| crystal | space group | case | method | result |
|---|---|---|---|---|
| Ba2Zn7Ga | P-4m2 | - | r2SCAN | mean Bader basin volume (Ba) 26.7 Å³; mean Bader basin volume (Zn) 20.6 Å³; mean Bader basin volume (Ga) 22.0 Å³ |
| CaAg$_2$F$_8$ | I422 | p-type carriers | HSE06 with spin–orbit coupling | Seebeck coefficient at 300 K (doping 1e+18 per cm³) 659 μV/K; Seebeck coefficient at 300 K (doping 1e+19 per cm³) 461 μV/K; Seebeck coefficient at 300 K (doping 1e+20 per cm³) 269 μV/K; Seebeck coefficient at 300 K (doping 1e+21 per cm³) 120 μV/K |